Calculated properties

triclinic V2NiF12 (No. 2); r²SCAN+U+rVV10; occupation n_3d per Ni atom 8.1; mean energy of the filled nickel 3d states measured from the valence band edge -1.45 eV; occupation n_3d per V atom 2.6; mean energy of the filled vanadium 3d states measured from the valence band edge -4.53 eV; occupation n_2p per F atom 5.5; mean energy of the filled fluorine 2p states measured from the valence band edge -2.93 eV
monoclinic C4H6N6O5 (No. 4); r²SCAN+rVV10; occupation n_2p per N atom 2.8; mean energy of the filled nitrogen 2p states measured from the valence band edge -5.82 eV